Computed values

We ran full matrix elements in PBEsol, on HSE06's bands on Ba2GeSe2S2 (Ama2) and found that its electron mobility μ<sub>e</sub> (full matrix elements) is 26 cm² V⁻¹ s⁻¹ and its hole mobility calculated with full matrix elements is 15 cm² V⁻¹ s⁻¹.